DFT results

AgCu2NbSe4 [P-42m], Sr on Ag's site, in the growth that favours it most; r2SCAN+rVV10 with HSE06 band edges; formation energy with Fermi level in mid gap: 2.14 eV
BaPt(BO3)2 [R-3], at 600 K; DFT-r2SCAN; frequency below which heat is carried in 100 nm grains (50%): 67 cm-1; frequency below which heat is carried in 100 nm grains (90%): 180 cm-1
monoclinic Cu7Pt5 [Cm]; CHGNet 0.3.0 (machine-learned potential); volume: 14 Å³ per atom
monoclinic NpSr2Rb3O6 [C2/m]; DFT-r2SCAN; energy above hull: 0.0 meV/atom; cohesive energy: 4.90 eV/atom; density: 5.68 g/cm³; formation energy with spin-orbit coupling: -2.643 eV/atom
triclinic IrCoSr2O6 [P-1]; r2SCAN+U and HSE06; electronic permittivity: 6.64; ionic permittivity: 13.0; refractive index: 2.58; birefringence: 0.205; reflectance below the gap: 0.194; electronic polarisability: 19.2 Å³ per formula unit
hexagonal CuLa3GeS7 [P63]; DFT-r2SCAN; strongest infrared line: 239 cm-1; strongest infrared line's intensity: 1963 km/mol; total infrared intensity: 4911 km/mol; highest polar longitudinal frequency: 429 cm-1
cobalt blue (CoAl2O4); r2SCAN+U; mean phonon frequency (Co): 230 cm-1; mean phonon frequency (Al): 426 cm-1; mean phonon frequency (O): 519 cm-1
F-43m BeS(110) on P42/mnm SnO2(110); r2SCAN+rVV10; work of separation: 0.627 J/m²; shortest distance across: 1.62 Å; interface dipole: 0.321 eV
hexagonal Sc4CsAs2Te3 [P-6m2]; DFT-r2SCAN; magnetic moment: 0.0 μB per atom
C2/c iron(II) metasilicate clinopyroxene (110), terminated by O over Fe; r2SCAN+U; surface energy: 0.8 J/m²
triclinic ordered Sb2Se2.25S0.75 [P-1], vacant S site (VS), 2i site, fractional coordinates 0.18, 0.94, 0.12, growth regime where this defect forms most readily; r2SCAN+rVV10 with HSE06 band edges (remark: further charges may be stable); formation energy with Fermi level at valence band top (charge +2): -0.57 eV; formation energy with Fermi level at valence band top (charge +1): 0.34 eV; formation energy with Fermi level at valence band top (charge 0): 1.13 eV; formation energy with Fermi level at valence band top (charge -1): 2.21 eV; formation energy with Fermi level at valence band top (charge -2): 3.20 eV
rhombohedral Y8SiTe3Se3 [R-3m], neutral Si self-interstitial (Si_i), supercell of 30 atoms; r2SCAN+SOC; density of states within about 0.4 eV of the Fermi level: 0.404 states/eV per atom
monoclinic Cu3Mo2O10H2 [P21/c]; DFT-r2SCAN; effective density of valence states at 300 K: 6.8e+20 per cm³; distance to the next valence band of its spin: 0.00 eV; distance to the valence top of the other spin: 0.00 eV
LiSr3FeO6 [R-3c]; r2SCAN+U; energy above hull: 0.0 meV/atom; density: 4.92 g/cm³
Mg0.886Hg0.114Te [F-43m], randomly mixed alloy; DFT-HSE06; computed band gap: 2.6 eV
monoclinic Hf15SrSi16 [Cm], dilute Sr impurity; DFT-r2SCAN; heat of solution of the dopant: 1.47 eV; heat of solution of the dopant at saturation: 2.56 eV; change of volume by one atom of the dopant: 14.0 Å³
tetragonal PuAcLi2F8 [I-4]; r2SCAN+U; nearest neighbours (Li–F): 1.90 Å; nearest neighbours (Pu–F): 2.37 Å; nearest neighbours (Ac–F): 2.48 Å
BaP2TeS8 [R-3]; DFT-r2SCAN; electron density of states mass: 4.9 m_e; effective density of conduction states at 300 K: 2.7e+20 per cm³; distance to the next conduction band: 0.00 eV; hole mass: 2.0 m_e; hole density of states mass: 6.1 m_e; effective density of valence states at 300 K: 3.8e+20 per cm³
monoclinic PbMo3B4O12 [C2]; DFT-HSE06; sizes of the largest moments within atomic spheres (Mo): 1.69 μB
trigonal Ru3Mo2V4 [P-3m1]; DFT-r2SCAN; nearest neighbours (V–Ru): 2.45 Å; nearest neighbours (V–V): 2.53 Å; nearest neighbours (V–Mo): 2.62 Å
tetragonal Ga3Pt12Ti [P4/mmm]; DFT-r2SCAN; plasma frequency: 3.43 eV; rms Fermi velocity: 3.33 ×10⁵ m/s; resistivity times mean free path: 14.9 ×10⁻¹⁶ Ω m²; lowest plasma frequency: 3.28 eV; highest plasma frequency: 3.51 eV; resistivity times mean free path along best axis: 13.9 ×10⁻¹⁶ Ω m²
monoclinic ordered Mg0.25Zn0.75O [Cm], temperature: 300, grain: 20, mass of: Mg, mass: 65.4; Boltzmann equation in r2SCAN+rVV10, with Mg's mass set to 65.4; mean lattice thermal conductivity in grains of 20 nm at 300 K by the Boltzmann equation in r2SCAN, with one element's mass changed: 9.70 W/(m K)
orthorhombic SnHfS3 [Pnma], antisite S on the Sn sublattice (SSn); r2SCAN+rVV10 with HSE06 band edges (remark: further charges may be stable); transition level above valence band (+2/0): 0.21 eV; transition level below conduction band (+2/0): 1.46 eV
Cd2NiPaO6 [C2/m]; r2SCAN+U; energy above hull: 114 meV/atom; density: 8.06 g/cm³; formation energy with spin-orbit coupling: -2.090 eV/atom